Computed values

formula & symmetry & theory & self-consistent anisotropy constant K in r2SCAN [MJ/m³] & self-consistent anisotropy energy per magnetic atom in r2SCAN [meV] \\
\hline
YScFe$_{2}$CoIr & Cm, monoclinic & r²SCAN with spin-orbit coupling, self-consistent & 2.83 & 0.563 \\